Computed values

compound	symmetry	case	functional	remark	result
Al2 Cu1 Ir2 Mn1 V2	P4̄m2, no. 115	-	DFT-r2SCAN	-	nearest-neighbour Cu–Al distance 2.57 Å; nearest-neighbour Ir–Al distance 2.57 Å; nearest-neighbour V–Ir distance 2.57 Å; nearest-neighbour V–Mn distance 2.57 Å
HfZrTaS6	P3m1	on the lattice of HfZrTaSe6	DFT-r2SCAN	-	density of states within about 0.2 eV of the Fermi energy 0.287 states/eV per atom
cobalt manganese oxide CoMnO₄	C2/m, no. 12	-	r2SCAN+U+rVV10	-	bulk elastic modulus 77 GPa
PtTe5	P2/m	(100) surface, 5.1 Å film	rVV10	doubtful: it includes the strain energy of another functional's geometry	surface energy per unit area 0.40 J m⁻²
ordered CsBr₀.₅Cl₂.₅	P2₁/m, no. 11	-	DFT-r2SCAN	-	enthalpy of formation -1.26 eV/atom
lanthanum uranium oxide La₃U₂O₁₀	P1, no. 1	-	r2SCAN+U	-	number of 5d electrons per lanthanum atom in filled states 1.1; La 5d-band center vs. VBM (occupied states) -3.51 eV; number of 4f electrons per lanthanum atom in filled states 0.2; La 4f-band center vs. VBM (occupied states) -2.36 eV; number of 6d electrons per uranium atom in filled states 1.5; U 6d-band center vs. VBM (occupied states) -4.34 eV
intermetallic LaPtCu₂Ga₂	Cmmm, no. 65	-	DFT-r2SCAN	-	calculated band gap in the presence of spin-orbit coupling 0.00 eV
SnSi3Ge4	P3m1	at 1.5 GPa	DFT-PBEsol	-	lowest optical phonon frequency at Γ (imaginary shown as negative) 42.44 1/cm
Hf3TaPd2	P4mm	-	mBEEF	-	mean atomic volume 18.3 Å³ per atom
intermetallic Ho₃Tl₅	Cmcm, no. 63	-	DFT-r2SCAN	-	density of states at the Fermi level 0.48 per eV per atom
L21 Cu₂ZrIn	-	-	anisotropic Eliashberg theory in r2SCAN	-	anisotropic Migdal–Eliashberg critical temperature Tc calculated with r²SCAN 0.0 K
(0 0 1)-oriented intermetallic Sr₂AgZn₇ surface	P4̄m2, no. 115	terminated by Zn over 2 Zn	DFT-r2SCAN	-	work function Φ 4.10 eV
non-crystalline Te₀.₆₆Se₀.₂₉Ge₀.₀₅	-	-	r2SCAN+rVV10	a learned potential made the glass; its conductivities tend to be high	Cahill-Pohl minimum thermal conductivity at 300 K 0.23 W m⁻¹ K⁻¹; κ_min (Cahill-Pohl, high-T limit) 0.23 W m⁻¹ K⁻¹; longitudinal sound velocity vl 2.14 km/s; shear-wave velocity VS 1.14 km/s
intermetallic Hf₃Co₂Ru	P4/mmm, no. 123	-	r2SCAN+SOC	-	m_orb(Co) for M ∥ c 0.067 μ_B; local orbital moment on Co for spin quantisation along the a axis 0.066 μ_B; local orbital moment on Ru for spin quantisation along the a axis 0.006 μ_B
non-crystalline Al₀.₅₃La₀.₄₇Ox	-	-	DFT-r2SCAN	a learned potential made the glass	static relative permittivity εr 15.119
lanthanum rhodium antimonide La₅Rh₂Sb	I4/mcm, no. 140	-	DFT-r2SCAN	-	main component Vzz of the EFG tensor at Rh -1.74 ×10²¹ V/m²; electric field gradient asymmetry η at the rhodium nucleus 0.30; main component Vzz of the EFG tensor at Sb -1.19 ×10²¹ V/m²; electric field gradient asymmetry η at the antimony nucleus 0.00; absolute value of the nuclear quadrupole coupling constant of antimony 15.6 MHz; highest nuclear quadrupole resonance frequency of antimony 4.67 MHz